Calculated properties

Formula; Symmetry; Functional; Result
InTaF6; R-3; DFT (r2SCAN); "conventional cell volume (hexagonal axes, Z = 3) 456.7 Å³; volume per atom 19.03 Å³"
CdZnSSe; P3m1; Stillinger-Weber (force field); "cell volume 189.6 Å³; number of atoms in the cell 8"
MoReS4; Pmma; rev-vdW-DF2; "cell volume V 211.1 Å³; number of atoms in the cell 12"
Ti3Co3Ni2Al2; C2/m; DFT (r2SCAN); "conventional cell volume 248.9 Å³; number of formula units Z 2"
Ag2As2S3Te3; Cm; MACE-MPA-0 (machine-learned potential); "volume of the conventional unit cell (20 atoms) 565.6 Å³; volume per atom 28.28 Å³"
Ag2In; P63/mmc; AM05; unit cell volume (Z = 2) 110.9 Å³
Ge-II; -; DFT (PBE); "unit cell volume 79.03 Å³; number of atoms in the cell 4"
Cu5ZnO6; Amm2; DFT (PBEsol); "unit-cell volume 253.8 Å³; number of formula units Z 2"
Na2Sr3Pd; Cmmm; DFT (r2SCAN); "cell volume (Z = 2) 505.4 Å³; volume per atom 42.12 Å³"
Ga4Al2As5P; P1; DFT (PBEsol); unit-cell volume (Z = 1) 267.6 Å³
InBSb2; P-4m2; DFT (r2SCAN); unit cell volume (4 atoms) 103.8 Å³
YbBi2Te4; I41/amd; DFT (r2SCAN); "conventional cell volume 975.2 Å³; number of formula units Z 4"
MgSnS2; P4/nmm; rVV10; unit-cell volume (8 atoms) 214.2 Å³
K3H2F; P-3m1; DFT (PBEsol); unit cell volume (6 atoms) 123.8 Å³
TiSn2O6; P42/mnm; hybrid DFT (HSE06); volume of the unit cell (Z = 2) 206.1 Å³
Mo4S3Se2Te3; P3m1; rev-vdW-DF2; "volume of the conventional unit cell 253.5 Å³; number of formula units Z 1; volume per atom 21.13 Å³"